First-principles data

According to PBE, spinel trihafnium tetranitride has a unit cell volume of 754.1 Å³, a number of atoms in the cell of 56 and a volume per atom of 13.47 Å³.
At the PBE level, SnZnMgO4 (Imma) shows a unit cell volume of 331.1 Å³ and a number of formula units Z of 4.
According to HSE06, Ti2HfN3 (P2_1/m) has a unit cell volume of 121.5 Å³ and a number of atoms in the cell of 12.
According to rigid-ion Morse (force field), BaTiO3 (Amm2) (remark: doubtful) has a unit cell volume (10 atoms) of 128.2 Å³.
According to r²SCAN+U, CaCu2AuTc4O12 (Immm) has a unit cell volume (40 atoms) of 434.0 Å³ and a volume per atom of 10.85 Å³.
At the r2SCAN level, SnAgIn (P4/nmm) shows a unit cell volume (6 atoms) of 138.4 Å³.
At the r²SCAN+rVV10 level, TaTiTe4 (P-3m1) shows a unit cell volume (Z = 1) of 165.1 Å³.
According to r²SCAN+rVV10, RhBiO3 (Cmcm) has a unit cell volume (Z = 4) of 240.6 Å³.
At the PBEsol level, LuYP (P4/nmm) shows a unit cell volume (6 atoms) of 129.8 Å³ and a volume per atom of 21.63 Å³.
According to optPBE-vdW, beta-indium(II) selenide has a unit cell volume of 252.6 Å³ and a number of formula units Z of 4.
According to PBEsol, Al5In3P2Bi2Sb4 (Cm) has a unit cell volume (32 atoms) of 935.5 Å³.
According to r2SCAN, Ga3B2NAs4 (R3m) has a unit cell volume (hexagonal axes, 30 atoms) of 499.9 Å³ and a volume per atom of 16.66 Å³.
At the SG4 level, La4Cd3Ge (P4/mmm) shows a unit cell volume of 223.0 Å³ and a number of atoms in the cell of 8.
At the HSE06 level, In2Ge2O7 (indium digermanate) (P2_1/c) shows a unit cell volume (22 atoms) of 282.8 Å³.
At the PBE level, Al2SbP (P3m1) shows a unit cell volume of 100.8 Å³ and a number of atoms in the cell of 4.
According to CHGNet 0.3.0 (machine-learned potential), CuSeO4 (copper(II) selenate) (Cmcm) has a unit cell volume of 301.2 Å³ and a number of atoms in the cell of 24.
According to PBEsol, Sn4SiGe3 (R3m) has a unit cell volume (hexagonal axes) of 677.9 Å³, a number of formula units Z of 3 and a volume per atom of 28.25 Å³.
At the PBEsol+D3(BJ) level, Al2Ba (Fd-3m) shows a unit cell volume (24 atoms) of 563.6 Å³.
At the PET-MAD-S 1.6 (machine-learned potential) level, Fr2AgScBr2Cl4 (I4/mmm) shows a unit cell volume (Z = 2) of 614.8 Å³.
At the LAK level, beta-nickel monoaluminide shows a unit cell volume of 24.07 Å³, a number of atoms in the cell of 2 and a volume per atom of 12.04 Å³.
At the SevenNet-0 (machine-learned potential) level, RhLa2CaO6 (R-3) shows a unit cell volume (hexagonal axes, 30 atoms) of 423.6 Å³.
At the HSEsol level, TlAcTe2 (R-3m) shows a unit cell volume (hexagonal axes, Z = 3) of 468.5 Å³ and a volume per atom of 39.04 Å³.
At the r2SCAN level, In3CuAgLa (P-6m2) shows a unit cell volume of 135.8 Å³ and a number of formula units Z of 1.
At the r²SCAN+rVV10 level, CrCl2 (Pnnm) shows a unit cell volume of 132.8 Å³, a number of formula units Z of 2 and a volume per atom of 22.13 Å³.